AgMnSe$_{2}$ (P3m1, trigonal) was studied in r²SCAN with spin–orbit coupling, where its Ag orbital magnetic moment (spin quantization axis along c) equals 0.004 μ_B and its m$_{L}$(Ag) with spins along the a direction equals 0.003 μ_B.

Within r²SCAN with spin–orbit coupling, V$_{6}$CrAl (Pm$\bar{3}$, cubic) is found to have a m$_{L}$(V) with spins along the a direction of -0.003 μ_B and a m$_{L}$(Cr) with spins along the a direction of -0.018 μ_B.